Q: What does HSE06 give for TaAgPtZn (space group No. 119) (remark: doubtful: it relaxed to a cell whose proportions differ from the given one's by over 8%)?
A: The cell volume V (8 atoms) is 127.8 Å³.

Task: estimate the MACE-MPA-0 (machine-learned potential) result for MnNi2Pt9 (space group No. 164).
Answer: cell volume V 177.8 Å³ and number of atoms in the cell 12

Task: estimate the PET-MAD-S 1.6 (machine-learned potential) result for PtRh2Ga (space group No. 65).
Answer: unit cell volume (8 atoms) 112.8 Å³

Task: estimate the r²SCAN result for TaMoN2 (space group No. 187).
Answer: cell volume V 83.60 Å³, number of atoms in the cell 8 and volume per atom 10.45 Å³

Task: estimate the r²SCAN result for Mg2Si2Sb3P (space group No. 5).
Answer: unit cell volume 439.4 Å³, number of formula units Z 2 and volume per atom 27.46 Å³

Q: What does PBE give for ordered Hg0.5Zn0.5Se (space group No. 160)?
A: The unit cell volume (hexagonal axes, 12 atoms) is 323.6 Å³.

Task: estimate the r2SCAN+rVV10 result for Zn2Ni(BF4)2F6 (space group R-3).
Answer: volume of the unit cell (hexagonal axes, Z = 3) 635.6 Å³ and volume per atom 11.15 Å³

Q: What does HSE06 give for Nb2CrMo3 (space group No. 166)?
A: The cell volume (hexagonal axes, 18 atoms) is 288.9 Å³ and the volume per atom is 16.05 Å³.

Q: What does GFN1-xTB (tight binding) give for TiSi5C6 (space group No. 156)?
A: The unit cell volume (12 atoms) is 135.4 Å³.

Task: estimate the LDA result for ZrTeS4 (space group P2/m).
Answer: unit cell volume (Z = 1) 133.0 Å³

Task: estimate the PBEsol result for ordered Mg0.25Cd0.75Te (space group No. 38).
Answer: cell volume 543.3 Å³, number of atoms in the cell 16 and volume per atom 33.96 Å³

Q: What does PBE give for CuPtAsS2 (space group No. 36)?
A: The unit cell volume (Z = 4) is 358.6 Å³ and the volume per atom is 17.93 Å³.